With PET-OMat-S (machine-learned potential), we obtain for rutile HfO<sub>2</sub> a unit-cell volume (Z = 2) of 76.18 Å³ and a volume per atom of 12.70 Å³.
Calculations on Zr2Ag (I4/mmm) with DFT (r2SCAN) yield a unit-cell volume of 127.8 Å³ and a number of atoms in the cell of 6.
Calculations on L12 Pt<sub>3</sub>In (Pm-3m) with DFT (PBEsol) yield a unit-cell volume (Z = 1) of 63.65 Å³.
With DFT (PBEsol), we obtain for CdTe (P6422) (remark: doubtful) a unit-cell volume of 182.2 Å³, a number of formula units Z of 3 and a volume per atom of 30.37 Å³.
Calculations on CaRhP (P-6m2) with OFR2 yield a unit-cell volume (3 atoms) of 57.46 Å³ and a volume per atom of 19.15 Å³.
With MACE-MPA-0 (machine-learned potential), we obtain for Cu<sub>2</sub>Sn<sub>3</sub> (P6<sub>3</sub>/mmc) a unit-cell volume of 214.8 Å³, a number of formula units Z of 2 and a volume per atom of 21.48 Å³.
Calculations on Sc<sub>5</sub>Ni<sub>4</sub>Al (P4/mmm) with DFT (r2SCAN) yield a unit-cell volume (10 atoms) of 163.5 Å³.
Calculations on B1 NaI with PBE+D3(BJ) yield a unit-cell volume (Z = 4) of 261.8 Å³.
With SCAN+rVV10, we obtain for RuPd<sub>5</sub> (P-62m) a unit-cell volume (Z = 1) of 86.78 Å³.
With PET-OMat-S (machine-learned potential), we obtain for Mo<sub>3</sub>Ni<sub>2</sub> (C2/m) a unit-cell volume (Z = 2) of 137.1 Å³.
With DFT (r2SCAN), we obtain for Zr<sub>2</sub>TaC<sub>3</sub> (P-3m1) a unit-cell volume (Z = 1) of 74.03 Å³.
Calculations on Na<sub>2</sub>Ti<sub>2</sub>Sb<sub>2</sub>O (I4/mmm) with r2SCAN0 yield a unit-cell volume of 289.1 Å³ and a number of formula units Z of 2.
With DFT-LDA, we obtain for Pt<sub>3</sub>AuAl<sub>8</sub> (Pm-3m) a unit-cell volume of 204.6 Å³ and a number of formula units Z of 1.
With r2SCAN+SOC, we obtain for TaW<sub>3</sub>Mo<sub>2</sub> (P4/mmm) a unit-cell volume (Z = 1) of 96.71 Å³.
Calculations on GaBNP (Pmc2<sub>1</sub>) with vdW-DF2 yield a unit-cell volume of 103.4 Å³ and a number of formula units Z of 2.
Calculations on Nd<sub>5</sub>Bi<sub>4</sub>Te (I4/m) with r2SCAN+rVV10 yield a unit-cell volume of 669.4 Å³, a number of atoms in the cell of 20 and a volume per atom of 33.47 Å³.